Computed values

Q: What does r2SCAN+SOC give for Ba2MgIrO6 (Fm-3m)?
A: The magnetic anisotropy constant is 2.42 MJ/m³ and the magnetic anisotropy energy is 2.0 meV per magnetic atom.

Q: What does r2SCAN+SOC give for tetragonal FeTlFr2O4 (#82)?
A: The magnetic anisotropy constant is -0.12 MJ/m³ and the magnetic anisotropy energy is -0.13 meV per magnetic atom.

Task: estimate the r2SCAN+SOC result for tetragonal Pt9Fe2Cr (#123).
Answer: magnetic anisotropy constant 3.19 MJ/m³ and magnetic anisotropy energy 1.2 meV per magnetic atom

Task: estimate the r2SCAN+SOC result for Ni3Ir (Pmmn).
Answer: magnetic anisotropy constant 5.68 MJ/m³, magnetic anisotropy energy 0.41 meV per magnetic atom, magnetic anisotropy field 17 T, magnetic hardness parameter 3.10, bound on the energy product 147 kJ/m³ and spin magnetisation 0.86 T